DFT results

Re₂AcO₈Br (C2/m)
functional: r2SCAN
electric field gradient Vzz at Br: 11.7 ×10²¹ V/m²
electric field gradient asymmetry η at the bromine nucleus: 0.13
modulus of the bromine nuclear quadrupole coupling e²Qq/h: 87.0 MHz
highest ν_NQR(Br): 43.6 MHz

MnCs₂Se₂ (Ibam)
functional: r2SCAN+rVV10
electric field gradient Vzz at Cs: -4.29 ×10²¹ V/m²
electric field gradient asymmetry η at the cesium nucleus: 0.20
modulus of the cesium nuclear quadrupole coupling e²Qq/h: 0.356 MHz
highest ν_NQR(Cs): 0.076 MHz
electric field gradient Vzz at Mn: -1.73 ×10²¹ V/m²
electric field gradient asymmetry η at the manganese nucleus: 0.27

Cu2GeTe3 (Cc)
functional: r2SCAN+rVV10
electric field gradient Vzz at Ge: -4.93 ×10²¹ V/m²
electric field gradient asymmetry η at the germanium nucleus: 0.86
modulus of the germanium nuclear quadrupole coupling e²Qq/h: 23.4 MHz
highest ν_NQR(Ge): 3.65 MHz

W₃Y₂Si₄ (P2₁/c)
functional: r2SCAN
electric field gradient Vzz at Y: 3.26 ×10²¹ V/m²
electric field gradient asymmetry η at the yttrium nucleus: 0.55

PdNiSrSb₂ (P4/nmm)
functional: r2SCAN
electric field gradient Vzz at Sr: 1.61 ×10²¹ V/m²
electric field gradient asymmetry η at the strontium nucleus: 0.00
modulus of the strontium nuclear quadrupole coupling e²Qq/h: 11.9 MHz
highest ν_NQR(Sr): 1.98 MHz
electric field gradient Vzz at Ni: -0.97 ×10²¹ V/m²
electric field gradient asymmetry η at the nickel nucleus: 0.00

ZnCoY (C2/m)
functional: r2SCAN
electric field gradient Vzz at Y: 3.11 ×10²¹ V/m²
electric field gradient asymmetry η at the yttrium nucleus: 0.76
electric field gradient Vzz at Co: 3.73 ×10²¹ V/m²
electric field gradient asymmetry η at the cobalt nucleus: 0.24
modulus of the cobalt nuclear quadrupole coupling e²Qq/h: 37.9 MHz
highest ν_NQR(Co): 8.06 MHz

Rb3K4AgF8 (C2/m)
functional: r2SCAN
electric field gradient Vzz at Ag: 4.67 ×10²¹ V/m²
electric field gradient asymmetry η at the silver nucleus: 0.36

Ti2NbMn (P4/mmm)
functional: r2SCAN
electric field gradient Vzz at Ti: 0.54 ×10²¹ V/m²
electric field gradient asymmetry η at the titanium nucleus: 0.00
modulus of the titanium nuclear quadrupole coupling e²Qq/h: 3.21 MHz
highest ν_NQR(Ti): 0.689 MHz
electric field gradient Vzz at Nb: -3.29 ×10²¹ V/m²
electric field gradient asymmetry η at the niobium nucleus: 0.00